Simulation summary

According to PBE, NaRhO2 [R-3m] has a unit-cell volume (hexagonal axes) of 133.9 Å³ and a number of atoms in the cell of 12.
At the r2SCAN level, Ta2Ru2GaAl [Amm2] shows a volume of the conventional unit cell of 181.5 Å³, a number of formula units Z of 2 and a volume per atom of 15.12 Å³.